Simulation summary

Formula  Symmetry  Theory  Electronic heat capacity coefficient γ [mJ/(mol K²)]
tetragonal NiCoSi  No. 129  PBEsol+DMFT  10.521